Computed values

iron-cobalt-phosphorus metallic glass (85 at.% Fe, 5 at.% Co and 10 at.% P) | DFT-r2SCAN (remark: a learned potential made the glass; some cells are partly ordered) | vibrational entropy at 300 K 3.43 k_B per atom | zero-point energy 38.6 meV/atom